{"formula": "indium manganite (MnInO3)", "sg": "P-1, no. 2", "xc": "r2SCAN+U", "bulk over shear modulus": 2.30, "longitudinal sound speed [km/s]": 6.44, "transverse sound speed [km/s]": 3.38, "mean sound speed [km/s]": 3.78, "Debye temperature [K]": 497, "minimum lattice thermal conductivity [W/(m K)]": 1.4}
{"formula": "intermetallic Y3HfRh4", "sg": "P4/mmm, no. 123", "xc": "DFT (r2SCAN)", "remark": "metallic, and in good metals electrons carry most of the heat", "bulk over shear modulus": 3.45, "longitudinal sound speed [km/s]": 4.44, "transverse sound speed [km/s]": 2.03, "mean sound speed [km/s]": 2.29, "Debye temperature [K]": 254, "minimum lattice thermal conductivity [W/(m K)]": 0.66}
{"formula": "yttrium manganese telluride (YMnTe3)", "sg": "P2_1/m, no. 11", "xc": "r2SCAN+rVV10", "remark": "metallic, and in good metals electrons carry most of the heat", "bulk over shear modulus": 2.15, "longitudinal sound speed [km/s]": 3.68, "transverse sound speed [km/s]": 1.97, "mean sound speed [km/s]": 2.20, "Debye temperature [K]": 216, "minimum lattice thermal conductivity [W/(m K)]": 0.46}
{"formula": "C6H14O6", "sg": "P2_1, no. 4", "xc": "r2SCAN+rVV10", "bulk over shear modulus": 2.45, "longitudinal sound speed [km/s]": 4.81, "transverse sound speed [km/s]": 2.47, "mean sound speed [km/s]": 2.77, "Debye temperature [K]": 424, "minimum lattice thermal conductivity [W/(m K)]": 1.4}
{"formula": "titanium nickel phosphide (Ti5Ni4P4)", "sg": "I4/m, no. 87", "xc": "DFT (r2SCAN)", "remark": "metallic, and in good metals electrons carry most of the heat", "bulk over shear modulus": 1.77, "longitudinal sound speed [km/s]": 7.56, "transverse sound speed [km/s]": 4.29, "mean sound speed [km/s]": 4.77, "Debye temperature [K]": 609, "minimum lattice thermal conductivity [W/(m K)]": 1.6}
{"formula": "ordered Ba0.5Ca2.5As2", "sg": "C2/m, no. 12", "xc": "r2SCAN+rVV10", "bulk over shear modulus": 1.86, "longitudinal sound speed [km/s]": 4.01, "transverse sound speed [km/s]": 2.24, "mean sound speed [km/s]": 2.49, "Debye temperature [K]": 237, "minimum lattice thermal conductivity [W/(m K)]": 0.48}
{"formula": "MgSe2O6F2", "sg": "P-3, no. 147", "xc": "r2SCAN+rVV10", "bulk over shear modulus": 1.35, "longitudinal sound speed [km/s]": 3.68, "transverse sound speed [km/s]": 2.24, "mean sound speed [km/s]": 2.48, "Debye temperature [K]": 304, "minimum lattice thermal conductivity [W/(m K)]": 0.77}
{"formula": "lanthanum tungsten oxide (La5W2O12)", "sg": "C2/m, no. 12", "xc": "r2SCAN+U", "bulk over shear modulus": 2.50, "longitudinal sound speed [km/s]": 5.69, "transverse sound speed [km/s]": 2.91, "mean sound speed [km/s]": 3.26, "Debye temperature [K]": 390, "minimum lattice thermal conductivity [W/(m K)]": 1.0}
{"formula": "intermetallic LaCu2In2", "sg": "I4/mmm, no. 139", "xc": "DFT (r2SCAN)", "remark": "metallic, and in good metals electrons carry most of the heat", "bulk over shear modulus": 2.26, "longitudinal sound speed [km/s]": 4.07, "transverse sound speed [km/s]": 2.14, "mean sound speed [km/s]": 2.40, "Debye temperature [K]": 257, "minimum lattice thermal conductivity [W/(m K)]": 0.60}
{"formula": "praseodymium iridium germanide (PrIrGe)", "sg": "Pnma, no. 62", "xc": "DFT (r2SCAN)", "remark": "metallic, and in good metals electrons carry most of the heat", "bulk over shear modulus": 2.35, "longitudinal sound speed [km/s]": 4.08, "transverse sound speed [km/s]": 2.13, "mean sound speed [km/s]": 2.38, "Debye temperature [K]": 260, "minimum lattice thermal conductivity [W/(m K)]": 0.63}
{"formula": "Mn6GeSi", "sg": "P4/mmm", "xc": "DFT (r2SCAN)", "remark": "metallic, and in good metals electrons carry most of the heat", "bulk over shear modulus": 1.17, "longitudinal sound speed [km/s]": 5.27, "transverse sound speed [km/s]": 3.33, "mean sound speed [km/s]": 3.67, "Debye temperature [K]": 462, "minimum lattice thermal conductivity [W/(m K)]": 1.2}
{"formula": "Zr12AgIn3", "sg": "P4/mmm", "xc": "DFT (r2SCAN)", "remark": "metallic, and in good metals electrons carry most of the heat", "bulk over shear modulus": 2.16, "longitudinal sound speed [km/s]": 4.71, "transverse sound speed [km/s]": 2.52, "mean sound speed [km/s]": 2.81, "Debye temperature [K]": 299, "minimum lattice thermal conductivity [W/(m K)]": 0.69}
{"formula": "intermetallic PdZnAl4", "sg": "I4_1/amd, no. 141", "xc": "DFT (r2SCAN)", "remark": "metallic, and in good metals electrons carry most of the heat", "bulk over shear modulus": 2.06, "longitudinal sound speed [km/s]": 6.07, "transverse sound speed [km/s]": 3.30, "mean sound speed [km/s]": 3.68, "Debye temperature [K]": 425, "minimum lattice thermal conductivity [W/(m K)]": 1.1}
{"formula": "ordered SrPt2Ga0.5Al1.5", "sg": "P-4m2, no. 115", "xc": "DFT (r2SCAN)", "remark": "metallic, and in good metals electrons carry most of the heat", "bulk over shear modulus": 5.19, "longitudinal sound speed [km/s]": 3.77, "transverse sound speed [km/s]": 1.48, "mean sound speed [km/s]": 1.67, "Debye temperature [K]": 184, "minimum lattice thermal conductivity [W/(m K)]": 0.51}
{"formula": "Mg(BF4)F", "sg": "C2/c, no. 15", "xc": "DFT (r2SCAN)", "bulk over shear modulus": 1.35, "longitudinal sound speed [km/s]": 5.00, "transverse sound speed [km/s]": 3.05, "mean sound speed [km/s]": 3.37, "Debye temperature [K]": 443, "minimum lattice thermal conductivity [W/(m K)]": 1.2}
{"formula": "strontium palladium molybdenum oxide (Sr2PdMoO6)", "sg": "C2/m, no. 12", "xc": "DFT (r2SCAN)", "bulk over shear modulus": 3.16, "longitudinal sound speed [km/s]": 5.56, "transverse sound speed [km/s]": 2.63, "mean sound speed [km/s]": 2.95, "Debye temperature [K]": 369, "minimum lattice thermal conductivity [W/(m K)]": 1.1}